Formula & Space group & Theory & Result \\
\hline
YSc$_{2}$Mg$_{2}$ & Cmcm, orthorhombic & r²SCAN & elastic constant (C11) 61.8 GPa; elastic constant (C12) 45.2 GPa; elastic constant (C13) 40.7 GPa; elastic constant (C22) 89.3 GPa; elastic constant (C23) 9.0 GPa; elastic constant (C33) 91.8 GPa \\
Zr4GaGe3 & Pm & r²SCAN & elastic constant (C44) 129 GPa; elastic constant (C55) 75.3 GPa; elastic constant (C66) 52.0 GPa; elastic constant (C15) -3.7 GPa; elastic constant (C25) 2.8 GPa; elastic constant (C35) 5.4 GPa \\
ScInCrF$_{6}$ & C2, monoclinic & r2SCAN+U and HSE06 & elastic constant (C44) 10.4 GPa; elastic constant (C55) 8.9 GPa; elastic constant (C66) 10.0 GPa; elastic constant (C15) 3.0 GPa; elastic constant (C25) -4.9 GPa; elastic constant (C35) -0.5 GPa \\
TaW$_{2}$B$_{4}$ & Immm, orthorhombic & r²SCAN & elastic constant (C44) 255 GPa; elastic constant (C55) 237 GPa; elastic constant (C66) 266 GPa \\
C12H13NO4 & P-1 & r2SCAN+rVV10 & elastic constant (C11) 32.4 GPa; elastic constant (C12) 10.5 GPa; elastic constant (C13) 12.7 GPa; elastic constant (C22) 13.7 GPa; elastic constant (C23) 9.8 GPa; elastic constant (C33) 14.0 GPa \\
TaNi$_{5}$ & F$\bar{4}$3m, cubic & r²SCAN & elastic constant (C11) 386 GPa; elastic constant (C12) 173 GPa; elastic constant (C44) 125 GPa \\
Ti$_{3}$O$_{5}$ & P2/c, monoclinic & r2SCAN+U & elastic constant (C44) 85.0 GPa; elastic constant (C55) 62.9 GPa; elastic constant (C66) 73.5 GPa; elastic constant (C15) -5.0 GPa; elastic constant (C25) 2.8 GPa; elastic constant (C35) -10.0 GPa \\
AgMg$_{2}$InSe$_{4}$ & Cm, monoclinic & r2SCAN+rVV10 & elastic constant (C46) -0.1 GPa \\